DFT results

Calculations on MnNiPtZn (space group No. 119) with r2SCAN with spin–orbit coupling yield an anisotropy constant K of 3.48 MJ/m³ and a MCA energy of 1.1 meV per magnetic atom. Calculations on GaB3Sb2As2 (space group No. 8) with r2SCAN0 (remark: doubtful) yield a computed minimum direct band gap of 1.347 eV.